{"compound": "Mg3RuAu2", "space_group": "P4/mmm, no. 123", "method": "r²SCAN", "elastic modulus C33 [GPa]": 180.2, "elastic modulus C44 [GPa]": 54.29, "Poisson's ratio (Hill)": 0.320}
{"compound": "Ca3Ni7C2", "space_group": "R-3m, no. 166", "method": "r²SCAN", "atomic volume [A^3/atom]": 13.0}
{"compound": "PtGe4", "space_group": "P4/nbm, no. 125", "method": "r²SCAN", "average QTAIM atomic volume of Pt [Å³]": 21.1, "average QTAIM atomic volume of Ge [Å³]": 17.1}
{"compound": "Fm-3m Au(111) on F-43m GaSb(111)B, fit 2", "method": "r2SCAN+rVV10 with HSE06 band edges", "remark": "this method failed a lab check: a barrier's change between two metals on one substrate", "barrier height ΦBn [eV]": 0.613, "barrier height ΦBp [eV]": 0.00168, "experiment": "Au on GaSb: Schottky barrier for electrons = 0.61 eV ((110) face, 300 K, n-type, atomically clean surface), Schottky barrier for holes = 0.1 eV (p-type)"}
{"compound": "Y2MnB10", "space_group": "Pbam, no. 55", "method": "r²SCAN", "remark": "metallic, and in good metals electrons carry most of the heat", "B/G ratio": 1.67, "vl [km/s]": 8.74, "speed of sound (transverse waves) [km/s]": 5.04, "Debye-averaged speed of sound [km/s]": 5.60, "Debye characteristic temperature [K]": 773, "minimum phonon thermal conductivity [W m-1 K-1]": 2.3}
{"compound": "RbLiMoCl6", "space_group": "C2, no. 5", "method": "r2SCAN+U+rVV10", "mean net atomic charge of Rb from Bader analysis [e]": 0.89, "mean net atomic charge of Li from Bader analysis [e]": 0.91, "mean net atomic charge of Mo from Bader analysis [e]": 2.03, "mean net atomic charge of Cl from Bader analysis [e]": -0.64}
{"compound": "Ta3W(PO4)6", "space_group": "R3, no. 146", "method": "r2SCAN+U", "r.m.s. amplitude of thermal vibration of O along the c-axis at T = 298 K [Å]": 0.112, "root-mean-square displacement of oxygen perpendicular to the c axis at 298 K [Å]": 0.107}
{"compound": "LaCuAl", "space_group": "P-6m2, no. 187", "method": "r²SCAN", "atomic volume [A^3/atom]": 22.9}
{"compound": "MgCrSF5", "space_group": "P-1, no. 2", "method": "r2SCAN+U", "energy separation to the next valence band of the same spin [eV]": 0.75}
{"compound": "CaYPt", "space_group": "C2/m, no. 12", "method": "r²SCAN", "N(EF) [per eV per atom]": 0.90}
{"compound": "YZr4N6 (131) surface", "space_group": "C2/m, no. 12", "method": "r²SCAN", "work function Φ [eV]": 2.53}
{"compound": "Y3Pt2Si2", "space_group": "Cmcm", "method": "r²SCAN", "interband ε2 at 3 eV": 8.0, "interband ε2 at 5 eV": 9.6}
{"compound": "Ca5Bi3", "space_group": "P63/mcm, no. 193", "method": "r2SCAN+rVV10", "mass density [g/cm3]": 5.37, "signed distance to the hull of all other phases (positive above) [meV atom⁻¹]": 12, "cohesive energy per atom [eV/atom]": 3.38, "density of states at the Fermi energy [per eV per atom]": 0.10}
{"compound": "GeAsSe", "space_group": "Pnna, no. 52", "method": "r2SCAN with spin–orbit coupling", "undoped Seebeck coefficient at 900 K in the density-of-states scattering model [μV/K]": -922}
{"compound": "Ba2HfIrO6", "space_group": "Fm-3m, no. 225", "method": "HSE06", "max. abs. magnetic moment per Ir atom (within atomic spheres) [Bohr magnetons]": 0.47}
{"compound": "Lu2Mo4O15", "space_group": "P21/c", "system": "interstitial C", "method": "r2SCAN, against HSE06's band edges", "defect donor level below the conduction band edge [eV]": 1.77, "acceptor ionization energy ΔEA from the valence band edge [eV]": 4.30, "ionisation energy of the defect's deepest level with respect to the closer band edge [eV]": 2.11}
{"compound": "scheelite-type YAsO4", "system": "evaluated at temperature T = 600 K", "method": "r²SCAN", "κ_lat [W m-1 K-1]": 5.8, "lattice thermal conductivity without isotope scattering [W m-1 K-1]": 5.8, "lattice thermal conductivity of a polycrystal with 100 nm grains [W m-1 K-1]": 4.7, "phonon thermal diffusivity Dph [mm²/s]": 1.8, "constant-volume heat capacity [MJ/(m³ K)]": 3.22, "anharmonic phonon line width in % of frequency (heat-capacity-weighted average)": 2.3}
{"compound": "SrPdSnGe2", "space_group": "I4mm, no. 107", "method": "r²SCAN", "400–700 nm absorption cross section per volume of a sphere in water in the small-particle limit [μm²/μm³]": 16, "700–1350 nm absorption cross section per volume of a sphere in water in the small-particle limit [μm²/μm³]": 5.9}
{"compound": "Co3Ni", "space_group": "Pm-3m, no. 221", "method": "r²SCAN", "reflectivity at 450 nm [%]": 58, "reflectivity at 550 nm [%]": 57, "reflectivity at 633 nm [%]": 64, "reflectivity at 650 nm [%]": 66}
{"compound": "BaPdS2", "space_group": "Cmcm", "method": "r2SCAN+rVV10 with HSE06 band edges", "remark": "only lower bounds", "p-type limit of EF − EV [eV]": -0.35, "n-type doping limit (E_CBM − EF) [eV]": -0.44}
{"compound": "epsilon-InSe", "space_group": "P-6m2, no. 187", "method": "r²SCAN", "large-polaron binding energy for holes [meV]": 15, "electron polaron binding energy (Fröhlich model) [meV]": 7}
{"compound": "CaP3", "space_group": "C2/m, no. 12", "method": "r²SCAN", "effective mass of electrons [m_e]": 0.40}
{"compound": "ScPd2Si2", "space_group": "P4/nmm, no. 129", "method": "r²SCAN", "400–700 nm absorption cross section per volume of a sphere in water in the small-particle limit [μm²/μm³]": 17, "700–1350 nm absorption cross section per volume of a sphere in water in the small-particle limit [μm²/μm³]": 7.8}
{"compound": "Ba2CaNpS6", "space_group": "P21/c", "method": "HSE06", "calculated bandgap energy [eV]": 1.67}